| Compound | Space group | Functional | Electronic dielectric permittivity εel (r2SCAN meta-GGA) |
|---|---|---|---|
| Sr2CaBr6 | R-3 | r2SCAN | 2.90 |
| NbS₂Br₂ | C2/m | r2SCAN | 5.33 |